Simulation summary

* amorphous As33Si16Ge5Te46: r2SCAN+D3 (remark: a learned potential made the glass) calculated gap without tail states 1.145 eV
* Se-Ge-As-Te glass (24 at.% Ge, 18 at.% As and 13.9 at.% Te, balance Se): HSE06 hybrid DFT (remark: a learned potential made the glass) calculated gap without tail states 1.84 eV
* Se-Si glass (16 at.% Si, balance Se): HSE06 hybrid DFT (remark: a learned potential made the glass) calculated gap without tail states 2.459 eV
* amorphous Ge23Sb18Te59: HSE06 hybrid DFT (remark: a learned potential made the glass) calculated gap without tail states 1.205 eV
* Te-Ge-Se-Si glass (23 at.% Ge, 21.8 at.% Se and 13 at.% Si, balance Te): HSE06 hybrid DFT (remark: a learned potential made the glass) calculated gap without tail states 1.608 eV
* Te-Ge-Se glass (34 at.% Ge and 9.9 at.% Se, balance Te): HSE06 hybrid DFT (remark: a learned potential made the glass) calculated gap without tail states 1.318 eV